Computed values

Ba2ZnSi2O7 (space group No. 15), at 300 K; r2SCAN; median mean free path Λ of thermal energy carriers: 37 nm; median heat-carrier speed: 2.6 km s⁻¹; median relaxation time of heat-carrying phonons: 12 ps
NaNiUSe3 (space group Cmcm); r2SCAN; electronic DOS at the Fermi energy: 0.36 per eV per atom
YRh5 (space group No. 191); r2SCAN; formation energy per atom: -0.3 eV per atom
FePSe (space group P21/c); r2SCAN + SOC (remark: The undoped crystal's own electrons and holes change the coefficient by 10 μV/K or more up to 10¹⁸ per cm³ at 300 K, up to 10²⁰ at 600 K and up to 10²⁰ at 900 K, and the second set's often at heavier doping and lower temperature too. Those values, of which some even have their sign reversed, hang on the gap, and on giving electrons and holes the same relaxation time. r2SCAN usually makes a gap too narrow. HSE06 gives these bands a gap of 0.94 eV); σ3/τ (undoped, 300 K): 0.0053 ×10¹⁸ per Ω m s; σ3/τ (undoped, 600 K): 0.25 ×10¹⁸ per Ω m s; σ3/τ (undoped, 900 K): 1.2 ×10¹⁸ per Ω m s
Mg8SnBi2 (space group No. 12); r2SCAN; single-crystal elastic constant C46: -1.5 GPa
LiSmMo2O8 (space group I-4); HSE06 (remark: 4f levels left out); calculated smallest direct gap: 4.91 eV; calculated Eg (with SOC): 4.90 eV
Y2Ir3Ga (space group No. 194); r2SCAN; modulus of rigidity: 72.0 GPa; E-modulus: 190 GPa; lateral contraction ratio ν: 0.32; theoretical density: 12.8 g/cm3; B: 176 GPa; universal elastic anisotropy index: 0.60
YV6Sn6 (space group P6/mmm); r2SCAN; interband ε2 at 0.5 eV: 76; interband ε2 at 0.75 eV: 42; interband ε2 at 1 eV: 41; interband ε2 at 1.25 eV: 28; interband ε2 at 1.5 eV: 22; interband ε2 at 2 eV: 16
Zn2BeO3 (space group Cmc21); r2SCAN; incompressibility: 172 GPa
Sn (100) [I4_1/amd] deposited on CuTe (001) [Pmmn]; r2SCAN+rVV10; ideal work of separation: 0.407 J/m²; minimum distance across the interface d_min: 3.37 Å; work function difference (film minus the substrate): -0.489 eV
SrZrSi3O9 (space group No. 188); r2SCAN; single-crystal elastic constant C11: 170 GPa; single-crystal elastic constant C12: 66.1 GPa; single-crystal elastic constant C13: 83.2 GPa; single-crystal elastic constant C33: 206 GPa; single-crystal elastic constant C44: 50.8 GPa
K2OsI2Cl4 (space group No. 12); r2SCAN+rVV10 shifted to the HSE06 gap; static index of refraction (electronic only): 2.16; ε∞: 4.67; refractive index at 589 nm: 2.01; optical birefringence (λ → ∞): 0.362; 589 nm birefringence: 0.317; direct-transition absorption onset at α = 1 × 10⁴ cm⁻¹: 1.53 eV
Mg2CrH6 (space group No. 225); r2SCAN; magnetization: 0.32 T; spin polarization of the density of states at the Fermi level: -100 %
Ba2ZnSbP (space group No. 11); r2SCAN+rVV10; gravimetric heat capacity at constant volume (298 K): 0.243 J g⁻¹ K⁻¹
Sr2ScOsO6 (space group No. 14); r2SCAN; average net Bader charge per Sr atom: 1.63 e; average net Bader charge per Sc atom: 2.08 e; average net Bader charge per Os atom: 2.34 e; average net Bader charge per O atom: -1.28 e
NbHTeS (space group R3m); r2SCAN+rVV10; calculated smallest direct gap: 1.76 eV; calculated Eg (with SOC): 1.15 eV
Ca2Ag3Ga (space group Cm); r2SCAN; single-crystal elastic constant C11: 76.8 GPa; single-crystal elastic constant C12: 48.7 GPa; single-crystal elastic constant C13: 39.0 GPa; single-crystal elastic constant C22: 92.9 GPa; single-crystal elastic constant C23: 45.1 GPa; single-crystal elastic constant C33: 79.2 GPa
Sb2Se2S (space group No. 160); r2SCAN+rVV10; hull distance: 47 meV per atom; atomisation energy per atom: 3.07 eV per atom; theoretical density: 5.49 g/cm3; formation energy with SOC: -0.242 eV per atom
Cd4OS3 (space group Pmn21); HSE06; calculated bandgap energy: 1.8 eV
CeHf7O16 (space group No. 1); r2SCAN; RMS atomic displacement (O, a axis, 298 K): 0.073 Å; rms vibrational amplitude of O in the b direction at 298 K: 0.072 Å; rms displacement of O along c at 298 K: 0.072 Å
Li4Y3NpTe8 (space group No. 166); r2SCAN+rVV10 shifted to the HSE06 gap; index of refraction at 589 nm for light polarized perpendicular to the c-axis: 3.29; refractive index at 589 nm for light polarized along c: 2.93
Rb3TaPoSe3 (space group No. 160); r2SCAN+rVV10; me*: 1.30 m_e
BeZnS2 (space group P-4m2), +1.5% uniaxial strain along [001]; optB88-vdW; strain energy per atom: 0.987 meV per atom; longitudinal stress in uniaxial tension (+) or compression (−): 1.312 GPa
C6H7NO5 (space group No. 2); HSE06; calculated bandgap energy: 4.2 eV
V2RuB2 (space group No. 127); r2SCAN (remark: the magnetic order is undecided); net spin moment: 0.1 Bohr magnetons per atom
C22H22N2O6 (space group No. 2); r2SCAN+rVV10; average net Bader charge per C atom: 0.30 e; average net Bader charge per H atom: 0.16 e; average net Bader charge per O atom: -1.25 e; average net Bader charge per N atom: -1.31 e
In7AlP7As (space group No. 6), neutral V_In (site 4 of 7), 32-atom cell; r2SCAN; average outward displacement of the defect's nearest neighbors: -0.022 Å; greatest distance moved by any host atom: 0.391 Å
Pd6Sn2Te (space group P-62m); r2SCAN; number of electrons in occupied 5s states per Te atom: 1.8; centre of gravity of the occupied Te 5s states with respect to the Fermi energy: -12.66 eV; number of electrons in occupied 5p states per Te atom: 4.0; centre of gravity of the occupied Te 5p states with respect to the Fermi energy: -5.31 eV
PrErH2Cl4 (space group No. 187); r2SCAN+rVV10 with HSE06 band edges; n-type doping limit below the CBM: 0.31 eV
cotunnite-type BaBr2, on the r2SCAN+rVV10 structure; an optimally tuned hybrid with spin-orbit coupling; calculated bandgap energy: 6.7 eV
La2MnPt3Sb4 (space group No. 115); r2SCAN; principal EFG component Vzz at the La site: 2.75 ×10²¹ V/m²; η of the EFG at La: 0.11; magnitude of the La quadrupole coupling constant: 13.7 MHz; highest nuclear quadrupole resonance frequency of lanthanum: 2.93 MHz; principal EFG component Vzz at the Mn site: -2.08 ×10²¹ V/m²; η of the EFG at Mn: 0.00
Mg2GeO4 (space group No. 227), V_Mg; r2SCAN with HSE06 band edges (remark: further charges may be stable); FWHM at room temperature of the luminescence from electron capture by a centre of charge -1: 0.71 eV